Computed values

r²SCAN gives Sc2MoPt9 (P4/mmm) an E above hull of 27 meV atom⁻¹, a cohesive energy E_c of 6.23 eV/atom, a total density of states (TDOS) at E_F of 0.40 per eV per atom, a band-structure Sommerfeld coefficient γ_band of 11.3 mJ/(mol K²), a ρ of 17.2 g/cm³ and a formation energy per atom including spin-orbit coupling of -0.802 eV/atom.

r²SCAN gives MgGa5 (P-62m) an E above hull of 148 meV atom⁻¹, a cohesive energy E_c of 2.58 eV/atom, a total density of states (TDOS) at E_F of 0.37 per eV per atom, a band-structure Sommerfeld coefficient γ_band of 5.28 mJ/(mol K²) and a ρ of 5.67 g/cm³.

GGA-PBEsol gives GeSi9 (I-4) a lowest zone-center optical phonon frequency (negative if imaginary) of 146.6 cm^-1, a one-third of the trace of the high-frequency dielectric tensor of 13.66, a mean linear thermal expansivity at room temperature of 2.486 ppm/°C, a thermodynamic Grüneisen parameter γ_th at room temperature of 0.410, a constant-pressure heat capacity (Cp) at room temperature of 203.1 J/(mol K) and an entropy at 298.15 K of 207.5 J/(mol K).

r²SCAN predicts that CaPdSeO6 (P312) has a constant-volume heat capacity at 50 K of 17.1 J/(mol K), a constant-volume heat capacity at 100 K of 53.1 J/(mol K), a constant-volume heat capacity at 200 K of 118.8 J/(mol K), a constant-volume heat capacity at 298 K of 159.3 J/(mol K), a constant-volume heat capacity at 600 K of 204.3 J/(mol K) and a constant-volume heat capacity at 1000 K of 216.9 J/(mol K).